Computed values

Within r2SCAN, BaAlInO4 in P6_3, #173 (remark: doubtful: the cell and its end members may not have kept one structure) is found to have a formation energy referenced to the P6322 phases of BaAl2O4 and BaIn2O4 of -1.104 meV/atom.